DFT results

* glassy aluminum-oxygen (40 at.% Al and 60 at.% O), Ir-for-Al substitution (Ir_Al): HSE (remark: this method missed its lab check; a learned potential made the glass; often inside a band) site-to-site standard deviation of the vertical transition level (+1 → +2) relative to the valence band maximum 0.24 eV, site-to-site standard deviation of the vertical transition level (0 → -1) relative to the valence band maximum 0.55 eV, site-to-site standard deviation of the vertical transition level (-1 → -2) relative to the valence band maximum 0.24 eV
* glassy germanium-oxygen (33.3 at.% Ge and 66.7 at.% O), B-for-Ge substitution (B_Ge): HSE (remark: this method missed its lab check; a learned potential made the glass) site-to-site standard deviation of the vertical transition level (0 → -1) relative to the valence band maximum 0.43 eV, site-to-site standard deviation of the vertical transition level (-1 → 0) relative to the valence band maximum 0.14 eV
* glassy silicon-nitrogen-oxygen (40 at.% Si, 40 at.% N and 20 at.% O), Bi-for-Si substitution (Bi_Si): HSE (remark: this method missed its lab check in oxides; a learned potential made the glass) site-to-site standard deviation of the vertical transition level (+1 → 0) relative to the valence band maximum 0.98 eV, site-to-site standard deviation of the vertical transition level (0 → -1) relative to the valence band maximum 0.96 eV, site-to-site standard deviation of the vertical transition level (-2 → -1) relative to the valence band maximum 0.91 eV
* glassy zirconium-aluminum-oxygen (18.2 at.% Zr, 18.2 at.% Al and 63.6 at.% O), P-for-Al substitution (P_Al): HSE (remark: this method missed its lab check; a learned potential made the glass) site-to-site standard deviation of the vertical transition level (0 → +1) relative to the valence band maximum 0.38 eV, site-to-site standard deviation of the vertical transition level (-1 → 0) relative to the valence band maximum 0.62 eV